Simulation summary

Ru2Cu (P-6m2) was studied in PBEsol, where its magnetic moment per formula unit equals 0.20 μB.
Within r2SCAN+rVV10, Cs2MnS2 (Ibam) is found to have a magnetic moment per formula unit of 0.00 μB.
MgMn4Te5 (P4/nmm) was studied in r2SCAN, where its magnetic moment per formula unit equals 0.00 μB.
Within r2SCAN, HfSbTe (Immm) is found to have a magnetic moment per formula unit of 0.00 μB.
kyawthuite (BiSbO4) (C2/c) was studied in r2SCAN, where its magnetic moment per formula unit equals 0.00 μB.
CsCl-type RhBe was studied in r2SCAN, where its magnetic moment per formula unit equals 0.00 μB.
IrFeCTe (Pmn2_1) was studied in PBEsol, where its magnetic moment per formula unit equals 0.00 μB.
Co5Ni3 (Cmmm) was studied in r2SCAN, where its magnetic moment per formula unit equals 11.34 μB.
Within r2SCAN, Sr2CaAlO4F (Fmmm) is found to have a magnetic moment per formula unit of 0.00 μB.
PbLaFeTiO6 (F-43m) was studied in r2SCAN (remark: another spin order may be lower), where its magnetic moment per formula unit equals 5.0 μB.
Within r2SCAN+rVV10, 1T-VS2 (P-3m1) (remark: the magnetic order is undecided) is found to have a magnetic moment per formula unit of 1.00 μB.
Cs2AgFeCl6 double perovskite was studied in r2SCAN, where its magnetic moment per formula unit equals 0.00 μB.
GdCd4O(BO3)3 (Cm) was studied in r2SCAN, where its magnetic moment per formula unit equals 7.00 μB.
H8Co3P2O12 (P2_1/c) was studied in r2SCAN (remark: another spin order may be lower), where its magnetic moment per formula unit equals 9.0 μB.
Within r2SCAN, orthorhombic perovskite CaHfS3 is found to have a magnetic moment per formula unit of 0.00 μB.
Nb2Co7 (C2/m) was studied in BEEF-vdW (remark: another spin order may be lower), where its magnetic moment per formula unit equals 6.21 μB.
LaTeCl (P4/nmm) was studied in rev-vdW-DF2, where its magnetic moment per formula unit equals 0.00 μB.
Within PBE, Mg2Mn2As (Fmm2) (remark: another spin order may be lower) is found to have a magnetic moment per formula unit of 5.54 μB.
Within r2SCAN+rVV10, Ba2SbI (R-3m) is found to have a magnetic moment per formula unit of 0.00 μB.
Within r2SCAN, LiInS2 (Fd-3m) is found to have a magnetic moment per formula unit of 0.00 μB.
Within r2SCAN, CaTa2Ru3 (P4/mmm) is found to have a magnetic moment per formula unit of 0.00 μB.
Within r2SCAN+U, Zn9Mn3(PO4)8 (P-1) (remark: the magnetic order is undecided) is found to have a magnetic moment per formula unit of 5.00 μB.
Within r2SCAN+rVV10, Cu3MoCl9 (Cc) is found to have a magnetic moment per formula unit of 0.00 μB.
Within r2SCAN, Ti4NbGe3 (P-31m) is found to have a magnetic moment per formula unit of 0.00 μB.
BaCaMnH7 (P-42_1m) was studied in PBEsol, where its magnetic moment per formula unit equals 0.00 μB.
PbGeTe2 (R3m) was studied in r2SCAN+rVV10, where its magnetic moment per formula unit equals 0.00 μB.
Ge3Se5F2 (P2_1) was studied in HSE06+D3, where its magnetic moment per formula unit equals 0.00 μB.
Within HSE06, La2FeIr4Ga3 (P-4m2) (remark: not the ground state) is found to have a magnetic moment per formula unit of 4.07 μB.
Within r2SCAN, Ac2Te2O7 (Fd-3m) is found to have a magnetic moment per formula unit of 0.00 μB.
Y3Al (P6_3/mmc) was studied in r2SCAN (remark: the magnetic order is undecided), where its magnetic moment per formula unit equals 1.38 μB.
Within HSE06, Ca9Sc2O12 (C2/m) is found to have a magnetic moment per formula unit of 0.00 μB.
Within r2SCAN, InNbO3 (R-3) is found to have a magnetic moment per formula unit of 0.00 μB.